DFT results

Crystal; Space group; System; Theory; DMFT mass renormalization; Sommerfeld coefficient γ per formula unit from DMFT [mJ/(mol K²)]; DMFT local moment m_loc on long timescales [μ_B]; Instantaneous local moment from dynamical mean-field theory [μ_B]
Na3Fe2CuAs3; #67; double counting: fixed, kelvin: 600; PBEsol+DMFT at 600 K with a fixed double counting, paramagnetic; 3.0; 35.1; 1.8; 2.40